According to r²SCAN with HSE06 band edges, substitutional S on the N site in wurtzite-derived Mg2PN3 (site 8b at 0.14 0.2 0.55, in the growth that favours it most) has a formation energy with the Fermi level at midgap of 2.96 eV. According to r²SCAN with HSE06 band edges, an O vacancy in Ba3SrO4 (Cmmm, orthorhombic) (site 4i at 0 0.26 0, in the growth that favours it most) (remark: further charges may be stable) has a formation energy with the Fermi level at midgap of -1.49 eV. At the r²SCAN with HSE06 band edges level, Mg vacancy in MgSiO3 (Pbca) (site 8c at 0.14 0.12 0.51, in the growth that favours it most) shows a formation energy with the Fermi level at midgap of 1.40 eV. According to r²SCAN with HSE06 band edges, Mg vacancy in Mg2SnS4 (Pnma) (site 4c at 0.23 0.25 0.5, in the growth that favours it most) (remark: further charges may be stable) has a formation energy with the Fermi level at midgap of 1.60 eV. According to r²SCAN with HSE06 band edges, a Sc interstitial in pyrochlore Sc2Si2O7 (Fd-3m, cubic) (in the growth that favours it most) (remark: further charges may be stable) has a formation energy with the Fermi level at midgap of 4.41 eV. According to r²SCAN with HSE06 band edges, substitutional F on the S site in cubic ZrOS (in the growth that favours it most) has a formation energy with the Fermi level at midgap of 0.04 eV. According to r²SCAN with HSE06 band edges, a Ge-on-Mg antisite defect in chalcopyrite MgGeAs2 (in the growth that favours it most) has a formation energy with the Fermi level at midgap of 1.22 eV. At the r²SCAN with HSE06 band edges level, substitutional F on the O site in AgCuO2 (C2/m, monoclinic) (in equilibrium with the phases into which the crystal would decompose) shows a formation energy with the Fermi level at midgap of 0.81 eV. According to r²SCAN with HSE06 band edges, substitutional F on the O site in BiVO4 (Pbcn, orthorhombic) (site 8d at 0.15 0.31 0.04, in the growth that favours it most) has a formation energy with the Fermi level at midgap of -0.34 eV. According to r²SCAN with HSE06 band edges, F on O's site in NH4ScAs2O7 (P21/c) (site 4e at 0.15 0.6 0.02, in equilibrium with the phases into which the crystal would decompose) (remark: The perfect crystal gains by a distortion that a defect or a carrier set off in another calculation, so it is probably unstable at 0 K, and these numbers are for the undistorted form) has a formation energy with the Fermi level at midgap of 1.09 eV. At the r²SCAN with HSE06 band edges level, substitutional K on the Rb site in Rb4Mg3H10 (Cmce, orthorhombic) (site 8f at 0 0.04 0.36, in equilibrium with the phases into which the crystal would decompose) shows a formation energy with the Fermi level at midgap of 0.08 eV. According to r²SCAN with HSE06 band edges, a Sb interstitial in Y3Cu3Sb4 (I-43d, cubic) (in the growth that favours it most) has a formation energy with the Fermi level at midgap of 3.23 eV. At the r²SCAN with HSE06 band edges level, a N-on-O antisite defect in ZnGaON (Pca21, orthorhombic) (in equilibrium with the phases into which the crystal would decompose) shows a formation energy with the Fermi level at midgap of 1.77 eV. At the r²SCAN with HSE06 band edges level, O on P's site in LaZnPO (P4/nmm) (in the growth that favours it most) shows a formation energy with the Fermi level at midgap of 1.74 eV. According to r²SCAN+rVV10 with HSE06 band edges, substitutional Sn on the In site in In3AlSb4 (I-42m, tetragonal) (site 4d at 0 0.5 0.25, in the growth that favours it most) has a formation energy with the Fermi level at midgap of 0.21 eV. At the r²SCAN with HSE06 band edges level, substitutional Si on the Ga site in BaGaF5 (P212121, orthorhombic) (in the growth that favours it most) (remark: further charges may be stable) shows a formation energy with the Fermi level at midgap of -0.82 eV. According to r²SCAN+rVV10 with HSE06 band edges, an Ag vacancy in AgMgGaSe3 (Cm, monoclinic) (in the growth that favours it most) (remark: further charges may be stable) has a formation energy with the Fermi level at midgap of 0.19 eV. At the r²SCAN+rVV10 with HSE06 band edges level, a Sr vacancy in SrCa2Te3 (Immm, orthorhombic) (in the growth that favours it most) shows a formation energy with the Fermi level at midgap of 0.71 eV. At the r²SCAN+rVV10 with HSE06 band edges level, La on Hg's site in MgHg3Te4 (P-43m) (in the growth that favours it most) shows a formation energy with the Fermi level at midgap of 1.17 eV. According to r²SCAN with HSE06 band edges, substitutional Li on the Sr site in Sr2ZnN2 (I4/mmm, tetragonal) (in the growth that favours it most) has a formation energy with the Fermi level at midgap of 1.95 eV. According to r²SCAN with HSE06 band edges, an O-on-F antisite defect in BaAl(BO3)F2 (P-62c, hexagonal) (in the growth that favours it most) has a formation energy with the Fermi level at midgap of 0.48 eV. At the r²SCAN with HSE06 band edges level, a Zn vacancy in garnet-type Ca3Zn3Te2O12 (in the growth that favours it most) shows a formation energy with the Fermi level at midgap of 3.14 eV. According to r²SCAN+rVV10 with HSE06 band edges, a Se-on-S antisite defect in Bi2Se2S (R3m, rhombohedral) (in the growth that favours it most) (remark: further charges may be stable; Its formation energy is below zero at every Fermi level, so either the crystal takes up this defect in bulk, or a competing phase that would limit it isn't listed) has a formation energy with the Fermi level at midgap of -0.11 eV. At the r²SCAN with HSE06 band edges level, substitutional Pr on the Tb site in TbSF (P4/nmm, tetragonal) (in the growth that favours it most) shows a formation energy with the Fermi level at midgap of 0.10 eV.